First-principles data

r2SCAN+rVV10 gives HfSnSe₃ (space group Pnma) (temperature: 300) a lattice thermal conductivity in its best direction at 300 K by the Boltzmann equation in r2SCAN of 3.88 W/(m K), a mean lattice thermal conductivity with one isotope of each element at 300 K by the Boltzmann equation in r2SCAN of 1.78 W/(m K), a share of the heat-carrying phonons' scattering that is by four-phonon collisions at 300 K by the Boltzmann equation in r2SCAN of 13.0 %, a free path beyond which half of the heat is carried at 300 K by the Boltzmann equation in r2SCAN of 27.6 nm, a lattice thermal conductivity along a at 300 K by the Boltzmann equation in r2SCAN of 0.81 W/(m K) and a lattice thermal conductivity along b at 300 K by the Boltzmann equation in r2SCAN of 3.88 W/(m K).

r2SCAN+rVV10 predicts that RbTiTaO₅ (space group Pnma) (temperature: 300) has a lattice thermal conductivity in its best direction at 300 K by the Boltzmann equation in r2SCAN of 4.91 W/(m K), a mean lattice thermal conductivity with one isotope of each element at 300 K by the Boltzmann equation in r2SCAN of 2.89 W/(m K), a share of the heat-carrying phonons' scattering that is by four-phonon collisions at 300 K by the Boltzmann equation in r2SCAN of 9.0 %, a free path beyond which half of the heat is carried at 300 K by the Boltzmann equation in r2SCAN of 14.7 nm, a lattice thermal conductivity along a at 300 K by the Boltzmann equation in r2SCAN of 2.53 W/(m K) and a lattice thermal conductivity along b at 300 K by the Boltzmann equation in r2SCAN of 4.91 W/(m K).